Simulation summary

Hf5C4O(001) surface [No. 87] (slab: large) was studied in RPBE, where its RPBE adsorption energy of H equals 0.14 eV.
RuNi5Sc6(010) surface [No. 65] was studied in RPBE, where its RPBE adsorption energy of H equals -0.65 eV.
Within RPBE, Co21Hf2B6(111) surface [No. 225] is found to have a RPBE adsorption energy of H of -0.57 eV, a CH3 adsorption energy (RPBE) of 0.41 eV and a RPBE adsorption energy of H relative to that of CH3 of -0.98 eV.
Within RPBE, CuTbSb2 [No. 129] (remark: −0.03 eV on another face) is found to have a RPBE adsorption energy of H of -0.42 eV.
Within RPBE, Al4Co5Fe(110) surface [No. 123] is found to have a RPBE adsorption energy of H of -0.58 eV, an OH adsorption energy (RPBE) of -0.42 eV and a RPBE adsorption energy of H relative to that of OH of -0.16 eV.
GaSc2As(010) surface [No. 63] was studied in RPBE, where its RPBE adsorption energy of H equals 0.85 eV.
CuZr2As(100) surface [No. 11] was studied in RPBE, where its RPBE adsorption energy of H equals -0.44 eV, its RPBE adsorption energy of Cl equals -1.71 eV and its RPBE adsorption energy difference E_ads(H) − E_ads(Cl) equals 1.27 eV.
Within RPBE, Ni3GeSb(001) surface [No. 62] is found to have a RPBE adsorption energy of H of -0.29 eV, a RPBE adsorption energy of S of -0.93 eV and a RPBE adsorption energy difference E_ads(H) − E_ads(S) of 0.65 eV.